Calculated properties

Formula  Symmetry  Case  Theory  Remark  Result
Sr$_3$CoScO$_6$  No. 167  -  r²SCAN+U  -  B$_0$ 130 GPa
SrPdIn$_3$  No. 62  -  DFT (r2SCAN)  -  bare plasma frequency ω$_{pl}$ 3.39 eV; rms electron group velocity at E$_F$ 5.44 ×10⁵ m/s; ρ·λ 25.4 ×10⁻¹⁶ Ω m²; lowest free-carrier plasma energy 2.39 eV; ħω_p (max) 4.48 eV; best-axis ρλ 15.4 ×10⁻¹⁶ Ω m²
Ca$_4$Ag$_2$N  No. 141  -  DFT (r2SCAN)  -  Ca-3d N(E$_F$) per eV per Ca atom 0.48; Ag-4d N(E$_F$) per eV per Ag atom 0.028; N-2p N(E$_F$) per eV per N atom 0.12
(11$\bar{2}$0) Cd$_4$ZnSeTe$_4$ surface  No. 160  4.5 Å film  DFT (r2SCAN)  -  surface IP 5.7 eV
Mn3OF5  P1  -  r²SCAN+U  -  (ρλ)_max (worst transport axis) 224 ×10⁻¹⁶ Ω m²; charge-current spin polarization P$_j$ 100 %
CRh3Tm  Pm-3m, No. 221  -  hybrid DFT (HSE06)  -  intrinsic σ/τ at 300 K 70 ×10¹⁸ per Ω m s; intrinsic σ/τ at 600 K 73 ×10¹⁸ per Ω m s; intrinsic σ/τ at 900 K 79 ×10¹⁸ per Ω m s
Ca$_2$AgCuF$_8$  No. 2  -  r²SCAN+U  -  shortest Cu–F distance 1.90 angstrom; shortest Ag–F distance 2.08 angstrom; shortest Ca–F distance 2.31 angstrom
Tl2Cu3(SeO3)6  P-1  -  DFT (r2SCAN)  -  calculated energy band gap 1.3 eV
BaO(100)/Ba$_3$MgNb$_2$O$_9$(01$\bar{1}$1) junction  -  -  r²SCAN+rVV10 with HSE06 band edges  -  ΔE$_v$ (BaO relative to Ba$_3$MgNb$_2$O$_9$) 0.667 eV; ΔE$_c$ (BaO relative to Ba$_3$MgNb$_2$O$_9$) -0.364 eV
MgSc$_2$TaN$_4$  No. 10  -  DFT (r2SCAN)  -  bandwidth of hyperbolic dispersion 0.37 eV; absorptive part ε$_2$ of the interband dielectric function averaged from 800 to 2500 nm 1.4
Zr$_2$Ti$_2$CoIrSi$_4$  No. 21  -  MACE-MPA-0 (machine-learned potential)  without LO-TO splitting  highest phonon wavenumber at q = 0 (without LO–TO splitting) 468 cm^-1
SrAlGeH  No. 156  -  DFT (r2SCAN)  -  n$_o$ 3.507; n (E ∥ c) 3.092
Sc$_8$AgGa$_2$  No. 12  -  DFT (r2SCAN)  -  average volume per atom 22 Å^3/atom
SrCo$_3$(CO$_3$)$_4$  No. 146  -  r²SCAN+U  -  E above hull 34 meV per atom; density ρ 3.94 g/cm³
CaZr$_2$SeO$_8$  No. 65  -  hybrid DFT (HSE06)  -  calculated minimum direct energy gap 3.555 eV
TiAlSb  I4/mmm  -  DFT (r2SCAN)  -  interband ε$_2$ at 0.5 eV 36; interband ε$_2$ at 0.75 eV 24; interband ε$_2$ at 1 eV 22; interband ε$_2$ at 1.25 eV 17; interband ε$_2$ at 1.5 eV 17; interband ε$_2$ at 2 eV 14
Li$_3$SbO$_4$  No. 139  -  DFT (r2SCAN)  -  reciprocal of the direction-averaged inverse hole effective mass 1.242 m_e
Sr$_6$YFe(BO$_3$)$_6$  No. 148  neutral O vacancy defect, site 18f at 0.05 0.16 0.39, O-rich  r²SCAN+U  -  total magnetic moment change ΔM -2 μ_B
LiZr$_7$Zn$_8$  No. 123  -  DFT (r2SCAN)  -  magnetization M 0.0 μB/atom
ZnTiN$_2$  No. 122  -  DFT (r2SCAN)  signs depend on the cell's orientation  r$_{63}$^ion -2.26 pm/V; r$_{41}$^ion -1.65 pm/V
TiIrGe  P-62c  -  DFT (r2SCAN)  -  Ti-3d N(E$_F$) per eV per Ti atom 0.72; Ir-5d N(E$_F$) per eV per Ir atom 0.25; Ge-4s N(E$_F$) per eV per Ge atom 0.014; Ge-4p N(E$_F$) per eV per Ge atom 0.15
K$_5$InMo$_4$O$_{16}$  No. 15  -  DFT (r2SCAN)  -  indium electric field gradient (V$_{zz}$) -3.98 ×10²¹ V/m²; quadrupole asymmetry parameter for indium 0.01; modulus of the indium nuclear quadrupole coupling e²Qq/h 74.3 MHz; highest ν$_{NQR}$(In) 12.4 MHz
K$_2$TiSi$_3$O$_9$  No. 146  -  DFT (r2SCAN)  -  B$_0$ 50 GPa
BeGa$_5$SiBAs$_8$  No. 111  -  DFT (r2SCAN)  -  shear modulus 57 GPa; Young's modulus (Y) 138 GPa